Simulation summary

Crystal, Space group, Method, Result
BaMgZn, "C2/m, #12", r2SCAN meta-GGA, unscreened Drude ħω_p 3.31 eV; minimum unscreened plasma energy over polarizations 2.40 eV; lowest bulk plasmon energy 9.00 eV; negative of the ratio of the real to the imaginary part of the permittivity at 633 nm 0.23; absorptance averaged over the solar spectrum in the opaque limit 42 %; luminous transmittance of a 10 nm thick film 32 %
Ag3Zn2, "C2/c, #15", r2SCAN meta-GGA, Vzz(Zn) -0.72 ×10²¹ V/m²; electric field gradient asymmetry η at the zinc nucleus 0.96; absolute value of the nuclear quadrupole coupling constant of zinc 2.13 MHz; highest NQR transition frequency for Zn 0.569 MHz